DFT results

Task: estimate the r2SCAN with HSE06 band edges result for ZrZn on SiGe(001) (remark: this method failed its lab check).
Answer: electron Schottky barrier 0.46 eV and hole Schottky barrier 0.58 eV

Q: What does r2SCAN with HSE06 band edges give for Ni₃Ge on a CdSe(0001) substrate (remark: this method failed its lab check)?
A: The electron Schottky barrier is -0.44 eV and the hole Schottky barrier is 1.85 eV.

Q: What does r2SCAN with HSE06 band edges give for TiB2 on In2AsP(001) (remark: this method failed a lab check: a barrier's change between two contacts on one III–V crystal; this method failed a lab check: a barrier's change between two nitrides or other such compounds on Si or Ge)?
A: The electron Schottky barrier is -0.13 eV and the hole Schottky barrier is 0.88 eV.

Q: What does r2SCAN+rVV10 with HSE06 band edges give for CuPd(110) on Ta3N5(110) (pseudobrookite structure)?
A: The electron Schottky barrier is 0.71 eV.